Formula & Symmetry & Method & avg. Im ε$_{inter}$ for λ from 800 to 2500 nm \\
\hline
tetragonal Ca$_{2}$CuP$_{3}$Pt$_{4}$ & P$\bar{4}$m2, no. 115 & DFT-r2SCAN & 20 \\